Within r2SCAN+rVV10, C14H9F3N3 in P-1 is found to have an electron density of states mass of 16 m_e, an effective density of conduction states at 300 K of 1.6e+21 per cm³, a distance to the next conduction band of its spin of 0.00 eV, a hole density of states mass of 12 m_e, an effective density of valence states at 300 K of 1.1e+21 per cm³ and a distance to the next valence band of its spin of 0.02 eV. Within r2SCAN+SOC, hole transport in quartz-type BPO4 in P3_121 is found to have a Seebeck coefficient at 300 K (doping 1e+18 per cm³) of 760 μV/K, a Seebeck coefficient at 300 K (doping 1e+19 per cm³) of 562 μV/K, a Seebeck coefficient at 300 K (doping 1e+20 per cm³) of 366 μV/K and a Seebeck coefficient at 300 K (doping 1e+21 per cm³) of 184 μV/K. HfZr9Zn2 intermetallic in P4/mmm was studied in r2SCAN, where its formation energy equals -0.1 eV per atom. WPtNi2Al4 intermetallic in R3m (+2.25% axial strain in the [11-20] direction) was studied in r2SCAN, where its lattice constant c equals 20.82 Å, its density equals 9.364 g/cm³, its mean distance to the nearest neighbour equals 2.508 Å, its shortest distance from W to its first shell of neighbours equals 2.585 Å, its longest distance from W to its first shell of neighbours equals 3.060 Å and its mean transverse strain equals -0.733 %. Within r2SCAN, the (20-23) face of vanadium nitride VN in P6_3/mmc is found to have a surface energy of 3.0 J/m². The (100) face of fluorite-type Al2Cu in Fm-3m (outermost layer half a plane of Cu, subsurface 2 Al) was studied in r2SCAN, where its outer atoms move out from slab middle (Cu) equals -0.21 Å. the tetragonal Ni2B(101)/monoclinic BiScO3(010) interface was studied in r2SCAN+rVV10 (remark: this method failed a lab check: work of separation), where its work of separation equals 1.73 J/m². Within r2SCAN, the titanium gold antimonide Ti10AuSb5 in I422 is found to have a states at Fermi level with spin-orbit coupling of 0.65 per eV per atom. Within r2SCAN, Mg3Zn7Ga2 intermetallic in R-3m is found to have a resistivity times mean free path along worst axis of 13.8 ×10⁻¹⁶ Ω m². Within r2SCAN, the neutral aluminum vacancy in Fe3Al13 intermetallic in R3c (18b site (0.03, 0.18, 0.33), under Al-rich conditions) is found to have a unrelaxed formation energy of 1.52 eV and a change of net moment of 0.0 μB. Within r2SCAN+rVV10, La2GeI2 in R-3m is found to have a formation energy of -1.5 eV per atom. the barium sulfide Ba2S in P4_2/mnm was studied in r2SCAN+rVV10, where its cohesive energy equals 4.02 eV/atom and its density equals 3.96 g/cm³.